DFT results

We ran DFT (r2SCAN) on Y4Sn2Sb [I-42d] and found that its avg. Bader charge (Y) is 1.54 e, its avg. Bader charge (Sn) is -2.11 e and its avg. Bader charge (Sb) is -1.95 e. When CsPtRbS2 [#44] is calculated with r2SCAN+rVV10, the cesium electric field gradient (V_zz) is 7.85 ×10²¹ V/m², the η of the EFG at Cs is 0.79, the absolute value of the nuclear quadrupole coupling constant of cesium is 0.651 MHz, the Cs NQR frequency ν_NQR (highest line) is 0.130 MHz, the rubidium electric field gradient (V_zz) is 4.21 ×10²¹ V/m² and the η of the EFG at Rb is 0.96. When ZnIn2GeO6 [R3] is calculated with MACE-MPA-0 (machine-learned potential), the lowest zone-centre optic mode frequency (negative when imaginary) is 79.83 1/cm. When Ag3Zr2 [#139] is calculated with DFT (PBEsol), the intraband plasma frequency ω_p (isotropic average) is 3.099 eV, the intraband plasma energy for polarisation parallel to the basal plane is 3.332 eV, the intraband plasma energy for polarisation parallel to the c axis is 2.570 eV, the direction-averaged ρλ is 14.31 10⁻¹⁶ Ω m², the basal-plane ρλ is 12.02 10⁻¹⁶ Ω m² and the ρλ product along [001] is 23.12 10⁻¹⁶ Ω m². We ran DFT (r2SCAN) on AlCaN3Si [#4] and found that its average second-order on-site IFC of Ca atoms is 130 N/m, its average second-order on-site IFC of Al atoms is 364 N/m, its average second-order on-site IFC of Si atoms is 547 N/m and its average second-order on-site IFC of N atoms is 341 N/m. We ran r2SCAN+U on IrNiO6Sb [#102] and found that its nickel electric field gradient (V_zz) is -2.31 ×10²¹ V/m², its absolute value of the nuclear quadrupole coupling constant of nickel is 9.03 MHz, its Ni NQR frequency ν_NQR (highest line) is 4.53 MHz, its antimony electric field gradient (V_zz) is 8.45 ×10²¹ V/m² and its η of the EFG at Sb is 0.28. When La2SiTe [#194] is calculated with hybrid DFT (HSE06), the calculated electronic band gap E_g with SOC included is 0.00 eV. When Cl8NpPb2 [#12] is calculated with r2SCAN+rVV10, the m*_DOS (electrons) is 8.5 mₑ, the conduction-band effective DOS at room temperature is 6.2e+20 cm^-3, the energy difference from the first conduction band to the next with the same spin is 0.00 eV, the spin splitting between the conduction band edges is 0.59 eV, the effective mass of holes is 9.2 mₑ and the density of states effective mass of holes is 6.0 mₑ. When P-3m1 MgBe2N2(0001) on R-3m B6P(0001) is calculated with r2SCAN+rVV10, the work of separation (WoS) is 0.42 J/m^2, the shortest distance across the interface is 1.58 Å and the dipole potential step across the interface is -5.46 eV. When C7H14CdN2O11P2 [#2] is calculated with hybrid DFT (HSE06), the calculated minimum direct band gap is 3.76 eV and the calculated electronic band gap E_g with SOC included is 3.75 eV. When BaRu2AsP [I4mm] is calculated with DFT (PBEsol) (remark: without LO-TO splitting), the highest phonon wavenumber at q = 0 (without LO–TO splitting) is 372 1/cm. When Al12NiRu [#38] is calculated with DFT (PBEsol), the DOS within ~0.4 eV of E_F is 0.400 states/eV per atom. We ran r2SCAN+rVV10 on C16H18Cl2N2O10Pd [#2] and found that its m_e* at 3° from a is 2.0 mₑ, its electron mass 27° off the [111] direction is 7.6 mₑ and its electron mass 7° off the [01−1] direction is 24 mₑ. We ran r2SCAN+rVV10 on Ac2BiScS6 [P21/c] and found that its per-atom electron population of the occupied Bi(6s) states is 1.9, its mean energy of the filled bismuth 6s states measured from the valence band edge is -9.57 eV, its per-atom electron population of the occupied Bi(6p) states is 2.1, its per-atom electron population of the occupied Sc(3d) states is 1.6, its per-atom electron population of the occupied Ac(6d) states is 1.7 and its per-atom electron population of the occupied Ac(5f) states is 0.5. We ran DFT (r2SCAN) on HfPdPtSc [#216] and found that its atomic volume is 18.0 Å³ per atom. We ran HSE06 + spin-orbit coupling on the ZnSTe (Te fraction 0.6875)/InAsP (P fraction 0.875) heterojunction (substrate: InP(110)) and found that its VBO (first layer relative to the second layer) is 0.094 eV, its calculated band gap E_g of the first layer is 1.724 eV and its calculated band gap E_g of the second layer is 1.244 eV. We ran HSE06 + spin-orbit coupling on electrons in RbSbS2 [P-1] and found that its (S²σ/τ)_max at room temperature is 21 ×10¹⁰ W/(m K² s), its (S²σ/τ)_max at T = 600 K is 41 ×10¹⁰ W/(m K² s) and its (S²σ/τ)_max at T = 900 K is 53 ×10¹⁰ W/(m K² s). When FeAlO3 [R-3] is calculated with r2SCAN+U, the hydrostatic pressure coefficient of the energy gap is -0.8 meV/GPa, the calculated band-gap deformation potential dE_g/d ln V is 0.18 eV, the calculated volume deformation potential of the minimum direct band gap is 0.19 eV, the relative change in magnetic moment per unit volumetric strain, (dM/M)/(dV/V) is 0.02 and the inverse volume compressibility is 233 GPa. When Ag6F12Y [#148] is calculated with DFT (r2SCAN), the 4d-projected local density of states at the Fermi level per eV per silver atom is 0.60, the 4d-projected local density of states at the Fermi level per eV per yttrium atom is 0.016 and the 2p-projected local density of states at the Fermi level per eV per fluorine atom is 0.13. When Ca2O4Si [#70] is calculated with r2SCAN+D4, the lowest zone-centre optic mode frequency (negative when imaginary) is 112.9 1/cm, the average high-frequency dielectric constant is 2.943 and the long-wavelength refractive index n_∞ averaged over polarisation directions is 1.716. Experimentally, Ca2O4Si (β (larnite), P21/c) has a refractive index of 1.715 (at 589 nm). We ran r2SCAN+rVV10 on AgAl2NaTe4 [#82] and found that its E above hull is 31 meV/atom, its E_coh is 3.30 eV atom⁻¹, its D_calc is 4.53 g/cm³ and its formation energy with SOC is -0.568 eV atom⁻¹. When Y3IrGe3 [C2/m] is calculated with DFT (r2SCAN), the atomic volume is 21.2 Å³ per atom. When BiCe2N [#129] is calculated with r2SCAN+rVV10, the net magnetization is 0.48 μB/atom. When RhSi on O-terminated diamond(111) is calculated with DFT (r2SCAN), the areal energy density of the interface is -4.04 J/m^2. When In3SbSe2 [#139] is calculated with r2SCAN+rVV10, the elastic stiffness constant C11 is 93.8 GPa, the elastic stiffness constant C12 is 51.1 GPa, the elastic stiffness constant C13 is 29.5 GPa, the elastic stiffness constant C33 is 133 GPa, the elastic stiffness constant C44 is 21.9 GPa and the elastic stiffness constant C66 is 39.7 GPa. When Ba2Mn2OSb2 [#194] is calculated with r2SCAN+rVV10, the G is 30.3 GPa, the Young's modulus is 75.5 GPa, the negative ratio of transverse to axial strain is 0.24, the D_calc is 5.64 g/cm³, the inverse volume compressibility is 48.9 GPa and the universal anisotropy is 0.20. When valence-band holes in Ba3P4Si2 [#15] is calculated with HSE06 + spin-orbit coupling, the (S²σ/τ)_max at room temperature is 8.0 ×10¹⁰ W/(m K² s), the (S²σ/τ)_max at T = 600 K is 16 ×10¹⁰ W/(m K² s) and the (S²σ/τ)_max at T = 900 K is 20 ×10¹⁰ W/(m K² s). When Cl7CsTl2Zn2 [#155] is calculated with r2SCAN+rVV10, the zinc electric field gradient (V_zz) is 6.47 ×10²¹ V/m², the η of the EFG at Zn is 0.00, the absolute value of the nuclear quadrupole coupling constant of zinc is 19.1 MHz and the Zn NQR frequency ν_NQR (highest line) is 5.73 MHz. We ran r2SCAN+rVV10 with HSE06 band edges on the rhombohedral KLaTe2(10-14)/B1 MgO(100) heterojunction and found that its VBO (film relative to the substrate) is 2.22 eV and its CBO (film relative to the substrate) is -2.52 eV. When the (1110) surface of Mg3Hg2Se5 [I-4m2] (ending in Mg3Hg2Se5 over Mg3Hg2Se5, from the bulk band edges) is calculated with r2SCAN+rVV10, the surface electron affinity (EA) is 4.81 eV. We ran r2SCAN+U on F6MnNp [#225] and found that its atomic volume is 19.6 Å³ per atom. When amorphous Ti62Nb23Sc10Zr5 oxide is calculated with r2SCAN+rVV10 (remark: a learned potential made the glass), the average Z*(Nb) is 6.57 e, the average Z*(O) is -2.63 e, the average Z*(Sc) is 4.23 e, the average Z*(Ti) is 5.17 e and the average Z*(Zr) is 5.72 e.